Computed values

[RPBE] KTi₂CO₂ [P6₃/mmc], (0001) slab, slab: large: H adsorption energy (RPBE) = 0.14 eV
[RPBE] TiNiGe [Pnma], (210) surface, slab: large: H adsorption energy (RPBE) = -0.72 eV, N adsorption energy (RPBE) = -0.64 eV, ΔE_H* − ΔE_N* (RPBE) = -0.08 eV